Simulation summary

Calculations on As incorporated on the Se sublattice in trigonal BaCu2GeSe4 (No. 152) with r2SCAN yield an acceptor emission bandwidth at RT of 0.20 eV.